With DFT-LDA, we obtain for Ru2RhPt (P2/m) a cell volume V (Z = 1) of 54.26 Å³.

Calculations on Cu₂InSnSb₂ (R3m) with HISS (remark: doubtful: it relaxed to a cell whose proportions differ from the given one's by over 8%) yield a unit cell volume (hexagonal axes, Z = 3) of 411.6 Å³ and a volume per atom of 22.86 Å³.

Calculations on FrZnMnF₆ (Imma) with r2SCAN+U yield a unit cell volume (Z = 4) of 572.4 Å³ and a volume per atom of 15.90 Å³.

With PBEsol+U, we obtain for BaNi₃ (R3̄m) a unit cell volume (hexagonal axes, 12 atoms) of 223.6 Å³ and a volume per atom of 18.63 Å³.

With DFT (r2SCAN), we obtain for InAl₂Sb₃ (P3m1) a volume of the conventional unit cell of 188.1 Å³ and a number of atoms in the cell of 6.

Calculations on TlBi₂NpO₈ (C2/m) with DFT (r2SCAN) yield a cell volume (Z = 2) of 383.8 Å³ and a volume per atom of 15.99 Å³.

With r2SCAN+rVV10, we obtain for Rb₂AgNbSe₄ (Fddd) a cell volume V (64 atoms) of 2022 Å³.

With MACE-MPA-0+D3(BJ) (machine-learned potential), we obtain for MgGeN₂ (R3m) a volume of the unit cell (hexagonal axes) of 146.2 Å³, a number of formula units Z of 3 and a volume per atom of 12.18 Å³.

Calculations on In₃Ga₃As₂P₄ (Cm) with MACE-MPA-0 (machine-learned potential) yield a volume of the unit cell (24 atoms) of 593.6 Å³ and a volume per atom of 24.73 Å³.

With DFT (PBEsol), we obtain for KSc2I6 (P-31m) a conventional cell volume of 368.0 Å³ and a number of atoms in the cell of 9.

With DFT (PBE), we obtain for Cs₃Ag₃As₂ (R3̄m) a volume of the conventional unit cell (hexagonal axes, Z = 3) of 833.0 Å³ and a volume per atom of 34.71 Å³.

With DFT (r2SCAN), we obtain for Y4Pd6Pt7 (Im-3m) a conventional cell volume (Z = 2) of 608.3 Å³.